Computed values

KAuS2O8 (#2); PBEsol; energy at which optical absorption first reaches 10 per micrometre: 2.418 eV; reflectivity at 589 nm: 18.18 %; refractive index at 589 nm: 2.487; extinction coefficient at 589 nm: 0.016; refractive index at 193 nm: 1.852; extinction coefficient at 193 nm: 0.111